DFT results

## ZnAu5Li6 (C2/m, monoclinic)
r2SCAN meta-GGA results
nearest-neighbour bond length d(Li–Au): 2.66 Å
nearest-neighbour bond length d(Li–Zn): 2.73 Å